With r2SCAN+rVV10, we obtain for cubic CdZn$_3$Se$_4$ [#215] a total magnetic moment per atom of 0.00 μB per atom.
Calculations on tetragonal MnFePd$_2$Ni$_4$ [#123] (+1% biaxial strain in the (001) plane) with DFT-PBEsol yield a total magnetic moment per atom of 1.23 μB per atom.
With r2SCAN+U, we obtain for rhombohedral MnTi(SO$_4$)$_3$ [#161] a total magnetic moment per atom of 0.00 μB per atom.
Calculations on EuPt4Ag [F-43m] with DFT (r2SCAN) yield a total magnetic moment per atom of 1.14 μB per atom.
With DFT-PBEsol, we obtain for hexagonal SmAgPb [#186] (+2.25% shear strain between [1-100] and [0001]) a total magnetic moment per atom of 1.91 μB per atom.
Calculations on tetragonal MnCdAl$_2$ [#139] with HSE12s yield a total magnetic moment per atom of 0.00 μB per atom.
With DFT (r2SCAN), we obtain for KZr2Ni2BiSb2 [P3m1] a total magnetic moment per atom of 0.00 μB per atom.
With DFT (LDA), we obtain for tetragonal Mn$_2$PtPdNi$_2$ [#123] (at 4 GPa) a total magnetic moment per atom of 1.23 μB per atom.
With r2SCAN+rVV10, we obtain for rhombohedral Pa$_2$SBr$_2$ [#166] a total magnetic moment per atom of 0.00 μB per atom.
With PBE+U, we obtain for tetragonal K$_2$Ni$_2$O$_3$ [#96] a total magnetic moment per atom of 0.00 μB per atom.
With DFT (r2SCAN), we obtain for hexagonal Co$_2$HfGe [#194] a total magnetic moment per atom of 0.00 μB per atom.
Calculations on rhombohedral PdZrF$_6$ [#148] with r2SCAN+rVV10 yield a total magnetic moment per atom of 0.00 μB per atom.
With DFT (r2SCAN), we obtain for cubic LuSc$_2$WRu$_4$ [#227] a total magnetic moment per atom of 0.00 μB per atom.
With DFT-PBEsol, we obtain for the (110) tetragonal Cr$_5$Al surface [#123] (6.1 Å film) (remark: doubtful) a total magnetic moment per atom of 0.44 μB per atom.
Calculations on orthorhombic CsScAmSe$_5$ [#63] with r2SCAN+rVV10 yield a total magnetic moment per atom of 0.00 μB per atom.
Calculations on orthorhombic CaAuIn [#62] with DFT (r2SCAN) yield a total magnetic moment per atom of 0.00 μB per atom.